Computed values

Q: What does r2SCAN meta-GGA give for NbPdB (space group Cmcm)?
A: The cell volume V is 149.9 Å³ and the number of atoms in the cell is 12.

Q: What does r2SCAN+D3(BJ) give for C6Cl4F8N2O6 (space group P-1)?
A: The cell volume V (26 atoms) is 379.3 Å³.

Q: What does r2SCAN+D3(BJ) give for dry ice (CO2)?
A: The cell volume V is 162.4 Å³, the number of atoms in the cell is 12 and the volume per atom is 13.53 Å³.

Task: estimate the DFT (PBE) result for Ta2TiVC4 (space group P2/m).
Answer: cell volume V (8 atoms) 83.15 Å³ and volume per atom 10.39 Å³

Q: What does DFT (PBEsol) give for PtCd2 (space group Fm-3m)?
A: The cell volume V (Z = 4) is 251.6 Å³.

Task: estimate the r2SCAN meta-GGA result for Ag2Cu3In (space group Cm) (remark: doubtful: it relaxed to a cell whose proportions differ from the given one's by over 8%).
Answer: cell volume V (12 atoms) 181.1 Å³

Q: What does DFT (PBEsol) give for langasite-type Sr3Al3Si2NbO14?
A: The cell volume V is 291.7 Å³ and the number of atoms in the cell is 23.

Task: estimate the PET-MAD-S 1.6 (machine-learned potential) result for CsScO2 (space group R-3m).
Answer: cell volume V (hexagonal axes) 194.0 Å³ and number of atoms in the cell 12